{"compound": "rhombohedral MgZnO2", "space_group": "R-3m, rhombohedral", "system": "ε_biax = +3% in the (0001) plane", "method": "DFT (LDA)", "strain energy Es [meV atom⁻¹]": 18.32, "average of the two in-plane principal stresses (tension taken as positive) [GPa]": 10.46}
{"compound": "zinc-blende AlAs", "system": "uniaxial [111] strain of +0.5%", "method": "GFN1-xTB (tight binding)", "strain energy Es [meV atom⁻¹]": 0.151, "σ (uniaxial, tension positive) [GPa]": 0.467}
{"compound": "wurtzite InN", "system": "ε_biax = +2.4% in the (0001) plane", "method": "DFT-PBE", "strain energy Es [meV atom⁻¹]": 12.70, "average of the two in-plane principal stresses (tension taken as positive) [GPa]": 5.244}
{"compound": "tetragonal Na2MnNiO4", "space_group": "I-4m2, tetragonal", "system": "under biaxial strain of -2.4% in the (100) plane, other dimensions fixed", "method": "PET-OMat-S (machine-learned potential)", "strain energy Es [meV atom⁻¹]": 9.622, "average of the two in-plane principal stresses (tension taken as positive) [GPa]": -6.494}
{"compound": "hexagonal diamond Si", "space_group": "P6_3/mmc, hexagonal", "system": "under biaxial strain of +3% in the (0001) plane, other dimensions fixed", "method": "SCC-DFTB (tight binding)", "strain energy Es [meV atom⁻¹]": 26.56, "average of the two in-plane principal stresses (tension taken as positive) [GPa]": 6.569}
{"compound": "rock-salt SrO", "space_group": "Fm-3m, cubic", "system": "ε_biax = +0.75% in the (001) plane", "method": "PET-OMAD-S (machine-learned potential)", "strain energy Es [meV atom⁻¹]": 1.143, "average of the two in-plane principal stresses (tension taken as positive) [GPa]": 1.411}
{"compound": "tetragonal Ba2TiNbO6", "space_group": "P4/mmm, tetragonal", "system": "under biaxial strain of +2% in the (001) plane, other dimensions fixed", "method": "PET-OMat-S (machine-learned potential)", "strain energy Es [meV atom⁻¹]": 12.18, "average of the two in-plane principal stresses (tension taken as positive) [GPa]": 6.805}
{"compound": "trigonal GaAl2NP2", "space_group": "P3m1, trigonal", "system": "under biaxial strain of -2.25% in the (0001) plane, other dimensions fixed", "method": "PET-MAD-S 1.6 (machine-learned potential)", "strain energy Es [meV atom⁻¹]": 13.01, "average of the two in-plane principal stresses (tension taken as positive) [GPa]": -5.824}
{"compound": "hexagonal PdTe", "system": "uniaxial [0001] strain of -2.4%", "method": "PET-OMat-S (machine-learned potential)", "strain energy Es [meV atom⁻¹]": 3.707, "σ (uniaxial, tension positive) [GPa]": -2.346}
{"compound": "silver subfluoride (Ag2F)", "system": "+2% uniaxial deformation along [1-100], cell otherwise fixed", "method": "MACE-MPA-0 (machine-learned potential)", "strain energy Es [meV atom⁻¹]": 1.707, "σ (uniaxial, tension positive) [GPa]": 1.726}
{"compound": "cubic Be2C", "space_group": "Fm-3m, cubic", "system": "uniaxial [111] strain of +0.8%", "method": "optB86b-vdW", "strain energy Es [meV atom⁻¹]": 0.591, "σ (uniaxial, tension positive) [GPa]": 3.484}
{"compound": "NaNCO", "space_group": "R3m", "system": "-1.2% biaxial strain in the (0001) plane", "method": "WC", "strain energy Es [meV atom⁻¹]": 0.721, "average of the two in-plane principal stresses (tension taken as positive) [GPa]": -0.468}